Computed values

| crystal | space group | functional | result |
|---|---|---|---|
| In5PAs2Sb2 | Imm2 | PET-OMat-S (machine-learned potential) | cell volume 631.2 Å³; number of atoms in the cell 20 |
| LiGeCl3 | #148 | r2SCAN | cell volume (hexagonal axes, Z = 6) 738.3 Å³ |
| CsTl4Cl5 | #123 | r2SCAN+rVV10 | cell volume (10 atoms) 285.7 Å³; volume per atom 28.57 Å³ |
| ordered In0.6Ga0.4P | #119 | GFN1-xTB (tight binding) | cell volume 490.1 Å³; number of atoms in the cell 20 |
| Lu8CNO6 | #225 | HSE06 | cell volume 842.5 Å³; number of atoms in the cell 64 |
| TiMoRu | #129 | LDA | cell volume (6 atoms) 85.81 Å³ |
| Cs2NaMoBr6 | Fm-3m | r2SCAN+rVV10 | cell volume 1297 Å³; number of atoms in the cell 40 |
| ordered Sn0.125Si0.875 | #146 | LDA | cell volume (hexagonal axes, 24 atoms) 454.1 Å³ |